DFT results

Formula & Space group & Theory & Remark & Result \\
\hline
BiLiCa & I4/mmm, no. 139 & hybrid DFT (HSE06) & - & volume of the conventional unit cell (Z = 4) 334.0 Å³ \\
antiperovskite Mg$_3$PN & - & DFT (r2SCAN) & - & volume of the conventional unit cell 71.55 Å³; number of atoms in the cell 5 \\
Ag$_3$O & R$\bar{3}$, no. 148 & DFT (r2SCAN) & - & volume of the conventional unit cell (hexagonal axes, 24 atoms) 366.5 Å³ \\
Ag3Cu3Sn2 & R-3m & PET-OMat-S (machine-learned potential) & - & volume of the conventional unit cell (hexagonal axes) 410.6 Å³; number of formula units Z 3; volume per atom 17.11 Å³ \\
CrLi$_3$H$_2$O$_2$ & Cmmm, no. 65 & PBE0 & - & volume of the conventional unit cell 127.7 Å³; number of formula units Z 2 \\
Ta$_8$Cu$_{24}$Se$_{31}$S & R3m, no. 160 & r2SCANh & - & volume of the conventional unit cell (hexagonal axes) 4406 Å³; number of formula units Z 3 \\
GaV$_3$Mn$_2$S$_8$ & R$\bar{3}$m, no. 166 & DFT (PBEsol) & not the ground state & volume of the conventional unit cell (hexagonal axes, Z = 3) 751.0 Å³ \\
V$_3$MnP$_2$ & I4mm, no. 107 & MS-B86bl & - & volume of the conventional unit cell 153.8 Å³; number of atoms in the cell 12 \\
BeLi$_2$Cl$_4$ & R$\bar{3}$, no. 148 & r2SCAN0 & - & volume of the conventional unit cell (hexagonal axes) 2839 Å³; number of formula units Z 18 \\
CuNiGe & Amm2, no. 38 & DFT (PBEsol) & - & volume of the conventional unit cell (Z = 4) 165.1 Å³; volume per atom 13.76 Å³ \\
Cu$_2$SrBSe$_4$ & I$\bar{4}$2m, no. 121 & DFT (r2SCAN) & - & volume of the conventional unit cell 325.9 Å³; number of atoms in the cell 16; volume per atom 20.37 Å³ \\
Ga$_2$SrSiO$_6$ & C2/c, no. 15 & DFT (r2SCAN) & - & volume of the conventional unit cell (Z = 4) 543.2 Å³ \\